post-perovskite CaIrO3 was studied in BEEF-vdW, where its spin moment of iridium equals 0.40 Bohr magnetons.